microporous AlPO4 (IZA code ATO) at 320 K under a pressure of 2.5 bar by PBE-D3(BJ) → energy above the quartz form 8.06 kJ/mol per T